* orthorhombic Sn₈AuAg [No. 21]: r2SCAN unit-cell volume 512.6 Å³, number of atoms in the cell 20, volume per atom 25.63 Å³
* tetragonal HfFeLaBaO₆ [No. 82]: PBEsol (remark: not the ground state) unit-cell volume (Z = 2) 261.0 Å³